Computed values

crystal, space group, theory, remark, net magnetic moment per formula unit [μB]
Sc5HfN5, C2/m, r²SCAN, -, 0.00
Mn7Mo8O48RuSr16, #2, r2SCAN+U, -, 5.00
Pb2MnO4, P-421c, PBE+D3, in its own antiferromagnetic order, 0.00
CrKMgSe3, #11, r2SCAN+rVV10, -, 3.0
Y4SnSbN, Cmcm, r2SCAN+rVV10, -, 1.52
Fe6Pd, #12, GGA-PBEsol, -, 15.72
AuMgScZn, #216, r²SCAN, -, 0.00
AsBaMn2P, #107, LDA, other calculations of this phase find no net moment, 2.73
NiBr2, P-3m1, LDA, another spin order may be lower, 2.00
NiRh2Si2Y, #74, r²SCAN, -, 0.00
C2FeN2S2, #2, rVV10, -, 0.00
Fe3Ga2Ti, #123, BLYP, another spin order may be lower, 1.33